With GGA-PBEsol, we obtain for orthorhombic Ag6CdSb (space group Pmm2) a temperature coefficient of the phonon-limited resistivity at 300 K of 0.34 % per K.